[r2SCAN+U] YVO3 (space group P63cm), at 600 K: median mean free path of heat-carrying phonons = 30 nm, median speed of heat-carrying phonons = 3.7 km/s, κ-weighted median phonon relaxation time = 6.4 ps
[r2SCAN] Sr6CaHf(BO3)6 (space group R-3), 300 K: median mean free path of heat-carrying phonons = 12 nm, median speed of heat-carrying phonons = 2.7 km/s, κ-weighted median phonon relaxation time = 3.9 ps
[r2SCAN] lanthanum indium oxide (space group P2_1/m), 600 K: median mean free path of heat-carrying phonons = 20 nm, median speed of heat-carrying phonons = 2.7 km/s, κ-weighted median phonon relaxation time = 7.0 ps
[r2SCAN+U] Sr4NiO6 (space group R-3c), at 300 K: median mean free path of heat-carrying phonons = 27 nm, median speed of heat-carrying phonons = 2.9 km/s, κ-weighted median phonon relaxation time = 8.0 ps
[r2SCAN] ordered ZnSe0.875S0.125 (space group F-43m), 600 K: median mean free path of heat-carrying phonons = 80 nm, median speed of heat-carrying phonons = 2.2 km/s, κ-weighted median phonon relaxation time = 29 ps
[r2SCAN] NaLiNb2O4 (space group P-3m1), at 600 K: median mean free path of heat-carrying phonons = 9.6 nm, median speed of heat-carrying phonons = 4.2 km/s, κ-weighted median phonon relaxation time = 2.2 ps
[r2SCAN] Ca2CuRuO6 (space group P21/c), at 300 K: median mean free path of heat-carrying phonons = 24 nm, median speed of heat-carrying phonons = 3.5 km/s, κ-weighted median phonon relaxation time = 5.5 ps
[r2SCAN] orthorhombic ZnGeN2 (space group Pna21), at 300 K: median mean free path of heat-carrying phonons = 470 nm, median speed of heat-carrying phonons = 3.8 km/s, κ-weighted median phonon relaxation time = 100 ps
[r2SCAN+U] Bi2NiPtO6 (space group R3), 300 K: median mean free path of heat-carrying phonons = 63 nm, median speed of heat-carrying phonons = 2.2 km/s, κ-weighted median phonon relaxation time = 26 ps
[r2SCAN+rVV10] ZnSnSbAs (space group Cc), 300 K: median mean free path of heat-carrying phonons = 230 nm, median speed of heat-carrying phonons = 2.1 km/s, κ-weighted median phonon relaxation time = 98 ps
[r2SCAN] SrAlRuO6 (space group P312), 600 K: median mean free path of heat-carrying phonons = 5.5 nm, median speed of heat-carrying phonons = 3.1 km/s, κ-weighted median phonon relaxation time = 1.8 ps
[r2SCAN] tantalum heminitride (space group P-31m), 300 K: median mean free path of heat-carrying phonons = 86 nm, median speed of heat-carrying phonons = 1.6 km/s, κ-weighted median phonon relaxation time = 57 ps
[r2SCAN+rVV10] MoO(P2O7) (space group C2/m), 300 K: median mean free path of heat-carrying phonons = 20 nm, median speed of heat-carrying phonons = 3.1 km/s, κ-weighted median phonon relaxation time = 6.9 ps
[r2SCAN+rVV10] Sr6TeSe3S2 (space group C2/m), 600 K: median mean free path of heat-carrying phonons = 19 nm, median speed of heat-carrying phonons = 2.2 km/s, κ-weighted median phonon relaxation time = 8.4 ps
[r2SCAN] ordered MgSe0.8S0.2 (space group Immm), 300 K: median mean free path of heat-carrying phonons = 140 nm, median speed of heat-carrying phonons = 3.3 km/s, κ-weighted median phonon relaxation time = 28 ps
[r2SCAN+U] Ga2CrVO6 (space group R3), 600 K: median mean free path of heat-carrying phonons = 15 nm, median speed of heat-carrying phonons = 4.0 km/s, κ-weighted median phonon relaxation time = 3.3 ps